Ta10As3Se2 [Cmme]
functional: r²SCAN+rVV10
total magnetic moment: 0.00 μB per formula unit

trigonal La7C54 (lanthanum carbide) [#162]
functional: r²SCAN+rVV10
magnetic moment per formula unit: 0.00 μB

CoFe3B2 [Fmm2]
functional: optB86b-vdW
magnetic moment: 6.21 μB per formula unit

TiFeNiAl [F-43m]
functional: r²SCAN+rVV10
remark: other calculations of this phase find no net moment
total magnetic moment: 1.00 μB/formula unit

tetragonal TiNi4P2 (titanium nickel phosphide) [#136]
functional: r2SCAN
remark: the magnetic order is undecided
net magnetic moment per formula unit: 0.72 μB

orthorhombic Ca2VO3 (calcium vanadium oxide) [#71]
functional: vdW-DF-cx
net magnetic moment: 0.00 μB/formula unit

cubic CoIrZnGe (cobalt iridium zinc germanide) [#216]
functional: r2SCAN
net moment per formula unit: 0.00 μB

orthorhombic magnesium orthogermanate (Mg2GeO4) [#74]
functional: HSE06
magnetic moment: 0.00 μB per formula unit

La5CS4 [C2/m]
functional: r2SCAN
magnetic moment: 0.00 μB per formula unit

Heusler Pd2MnSn
functional: PBE
total spin moment: 4.18 μB per formula unit

MnGa4 [Im-3m]
functional: SCAN
remark: in its own antiferromagnetic order
net magnetic moment: 0.00 μB/formula unit

trigonal CuSn2Sb3 (copper tin antimonide) [#156]
functional: r²SCAN+rVV10
net moment: 0.00 μB/formula unit

Mo3PbO8 [Immm]
functional: r2SCAN
remark: another spin order may be lower
total magnetic moment: 4.00 μB/formula unit

cubic Sr4O3 (strontium oxide) [#221]
functional: r²SCAN+rVV10
magnetic moment: 0.00 μB/formula unit

tetragonal intermetallic RhCu2Ga7 [#128]
functional: r2SCAN
total magnetic moment: 0.00 μB per formula unit

YAu8 [I4/mmm]
functional: r2SCAN
net magnetic moment: 0.00 μB/formula unit

LiPt2Bi3 [P-4m2]
functional: PBE
total magnetic moment: 0.00 μB/formula unit

Hf3Cr3C4 [P3m1]
functional: PBEsol
remark: another spin order may be lower
net magnetic moment per formula unit: 1.87 μB

tetragonal LiGdCu2F8 (lithium gadolinium copper fluoride) [#97]
functional: r²SCAN+U
magnetic moment: 5.00 μB per formula unit

Y13Cd2 [P-1]
functional: r²SCAN+rVV10
remark: the magnetic order is undecided
net moment: 0.00 μB/formula unit

ScZr2Zn2 [P4/mbm]
functional: r2SCAN
total magnetic moment per formula unit: 0.00 μB

VMn2Al5 [I4/mmm]
functional: v2-sregTM
net moment: 4.12 μB/formula unit

Ba2MnSi2O7Cl [P4bm]
functional: HSE06
total magnetic moment: 0.00 μB per formula unit

trigonal Zn3TeSe2 [#156]
functional: r²SCAN+rVV10
net moment per formula unit: 0.00 μB

tetragonal KMn2HTe2 [#123]
functional: r²SCAN+rVV10
magnetic moment: 0.00 μB per formula unit

orthorhombic intermetallic VAl2Fe [#66]
functional: PBEsol
remark: another spin order may be lower
total spin moment: 1.65 μB per formula unit

triclinic Ba4Fe3V(SO4)8 [#2]
functional: r²SCAN+U
remark: the magnetic order is undecided
net moment: 9.00 μB/formula unit

hexagonal intermetallic Pt2Bi3 [#194]
functional: r²SCAN+rVV10
magnetic moment: 0.00 μB/formula unit

orthorhombic YPd2Si (yttrium palladium silicide) [#62]
functional: r2SCAN
total spin moment: 0.00 μB per formula unit

orthorhombic MoFeB (molybdenum iron boride) [#69]
functional: r2SCAN
magnetic moment: 0.00 μB/formula unit

orthorhombic SnNiSbF7 [#63]
functional: r2SCAN
remark: another spin order may be lower
net magnetic moment: 3.56 μB/formula unit

RbK2ScF6 [P21/c]
functional: r2SCAN
magnetic moment: 0.00 μB per formula unit